First-principles data

BaCaGaF₇ (space group P2/c), 300 K / r²SCAN / median phonon MFP for thermal transport 11 nm / median vg (heat carriers) 2.1 km s⁻¹ / median lifetime of heat-carrying phonons 4.6 ps